With PBEsol, from the elastic constants, we obtain for Ba₂PbBi₂ in #71 a longitudinal elastic wave velocity of the polycrystalline aggregate of 2.72 km/s, a S-wave velocity V_S of the polycrystalline aggregate of 1.50 km/s and an elastic Debye temperature of 147 K.

Calculations on silver nitrate in #11 with r2SCAN, from the elastic constants yield a longitudinal elastic wave velocity of the polycrystalline aggregate of 2.83 km/s, a S-wave velocity V_S of the polycrystalline aggregate of 1.15 km/s and an elastic Debye temperature of 138 K.

With r2SCAN, from the elastic constants, we obtain for lithium metathiogermanate in #36 a longitudinal elastic wave velocity of the polycrystalline aggregate of 4.92 km/s, a S-wave velocity V_S of the polycrystalline aggregate of 2.59 km/s and an elastic Debye temperature of 313 K.

Calculations on RbAg₃Se₂ in #12 with r2SCAN+rVV10, from the elastic constants yield a longitudinal elastic wave velocity of the polycrystalline aggregate of 2.96 km/s, a S-wave velocity V_S of the polycrystalline aggregate of 1.50 km/s and an elastic Debye temperature of 170 K.

Calculations on fluorite-type PtGa2 in Fm-3m with PBEsol, from the elastic constants yield a longitudinal elastic wave velocity of the polycrystalline aggregate of 3.91 km/s, a S-wave velocity V_S of the polycrystalline aggregate of 1.47 km/s and an elastic Debye temperature of 191 K.

Calculations on CsRbYF₅ in #20 with r2SCAN, from the elastic constants yield a longitudinal elastic wave velocity of the polycrystalline aggregate of 3.62 km/s, a S-wave velocity V_S of the polycrystalline aggregate of 1.84 km/s and an elastic Debye temperature of 224 K.

With PBEsol, from the elastic constants, we obtain for HfTaCo2 in Fm-3m a longitudinal elastic wave velocity of the polycrystalline aggregate of 4.46 km/s, a S-wave velocity V_S of the polycrystalline aggregate of 2.00 km/s and an elastic Debye temperature of 275 K.

Calculations on Hg2Sn3S8 in C2/m with r2SCAN+rVV10, from the elastic constants yield a longitudinal elastic wave velocity of the polycrystalline aggregate of 3.76 km/s, a S-wave velocity V_S of the polycrystalline aggregate of 1.97 km/s and an elastic Debye temperature of 214 K.

Calculations on CsLaO2 in P63/mmc with r2SCAN, from the elastic constants yield a longitudinal elastic wave velocity of the polycrystalline aggregate of 4.32 km/s, a S-wave velocity V_S of the polycrystalline aggregate of 2.27 km/s and an elastic Debye temperature of 265 K.

Calculations on CsFeGeO₄ in #9 with r2SCAN, from the elastic constants yield a longitudinal elastic wave velocity of the polycrystalline aggregate of 3.91 km/s, a S-wave velocity V_S of the polycrystalline aggregate of 2.07 km/s and an elastic Debye temperature of 259 K.

Calculations on RbKTe2 in P63/mmc with r2SCAN+rVV10, from the elastic constants yield a longitudinal elastic wave velocity of the polycrystalline aggregate of 2.52 km/s, a S-wave velocity V_S of the polycrystalline aggregate of 1.37 km/s and an elastic Debye temperature of 128 K.

Calculations on Al2UO6 in P-31m with r2SCAN, from the elastic constants yield a longitudinal elastic wave velocity of the polycrystalline aggregate of 7.33 km/s, a S-wave velocity V_S of the polycrystalline aggregate of 3.96 km/s and an elastic Debye temperature of 598 K.

With r2SCAN, from the elastic constants, we obtain for GdCoIr₂B₂ in #65 a longitudinal elastic wave velocity of the polycrystalline aggregate of 5.60 km/s, a S-wave velocity V_S of the polycrystalline aggregate of 3.22 km/s and an elastic Debye temperature of 458 K.